compound; symmetry; system; functional; result
MnCrF5; C2/c, #15; calculated at 300 K; r2SCAN+U; "median vg (heat carriers, lowest-κ direction) 1.8 km s⁻¹; median lifetime of the phonons responsible for heat conduction along the hardest heat-flow direction 0.80 ps"
NaDyS2; R-3m, #166; calculated at 300 K; DFT-r2SCAN; "median vg (heat carriers, lowest-κ direction) 2.0 km s⁻¹; median lifetime of the phonons responsible for heat conduction along the hardest heat-flow direction 34 ps"
CoGeTe3; R-3, #148; calculated at 300 K; r2SCAN+rVV10; "median vg (heat carriers, lowest-κ direction) 1.2 km s⁻¹; median lifetime of the phonons responsible for heat conduction along the hardest heat-flow direction 100 ps"
KPd2O3; R-3m, #166; calculated at 300 K; DFT-r2SCAN; "v_median of heat carriers along the axis of largest κ 2.3 km s⁻¹; median relaxation time of heat-carrying phonons along the highest-κ direction 10 ps"
KPrS2; R-3m, #166; calculated at 600 K; r2SCAN+rVV10; "median vg (heat carriers, lowest-κ direction) 1.7 km s⁻¹; median lifetime of the phonons responsible for heat conduction along the hardest heat-flow direction 12 ps"
CaZnGeO4; Cmcm, #63; calculated at 300 K; DFT-r2SCAN; "median vg (heat carriers, lowest-κ direction) 2.5 km s⁻¹; median lifetime of the phonons responsible for heat conduction along the hardest heat-flow direction 13 ps"
SrCu(SO4)2; P-1, #2; calculated at 300 K; DFT-r2SCAN; "v_median of heat carriers along the axis of largest κ 2.1 km s⁻¹; median relaxation time of heat-carrying phonons along the highest-κ direction 2.0 ps"
Sr2Ca2Sb2O; I4/mmm, #139; calculated at 300 K; r2SCAN+rVV10; "median vg (heat carriers, lowest-κ direction) 1.7 km s⁻¹; median lifetime of the phonons responsible for heat conduction along the hardest heat-flow direction 16 ps"
HfGeS4; Cmc2_1, #36; calculated at 300 K; r2SCAN+rVV10; "median vg (heat carriers, lowest-κ direction) 1.2 km s⁻¹; median lifetime of the phonons responsible for heat conduction along the hardest heat-flow direction 78 ps"
K2UF6; P-62m; at 300 K; r2SCAN+U; "v_median of heat carriers along the axis of largest κ 2.4 km s⁻¹; median relaxation time of heat-carrying phonons along the highest-κ direction 2.3 ps"
CrBON; Pmc2_1, #26; calculated at 600 K; DFT-r2SCAN; "v_median of heat carriers along the axis of largest κ 3.7 km s⁻¹; median relaxation time of heat-carrying phonons along the highest-κ direction 1.8 ps"
SrMgAsF; P4/nmm, #129; calculated at 300 K; DFT-r2SCAN; "median vg (heat carriers, lowest-κ direction) 2.1 km s⁻¹; median lifetime of the phonons responsible for heat conduction along the hardest heat-flow direction 30 ps"
Na5Ho4Si4O16F; I-4; at 300 K; DFT-r2SCAN; κ-weighted median phonon speed 2.9 km s⁻¹
CdSb2O6; P-31m; at 300 K; DFT-r2SCAN; "median vg (heat carriers, lowest-κ direction) 1.6 km s⁻¹; median lifetime of the phonons responsible for heat conduction along the hardest heat-flow direction 15 ps"
BaZn2(BO3)2; P2_12_12_1, #19; calculated at 300 K; DFT-r2SCAN; κ-weighted median phonon speed 2.0 km s⁻¹
PbSb2O6-type CaSb2O6; P-31m; at 300 K; DFT-r2SCAN; "v_median of heat carriers along the axis of largest κ 2.5 km s⁻¹; median relaxation time of heat-carrying phonons along the highest-κ direction 14 ps"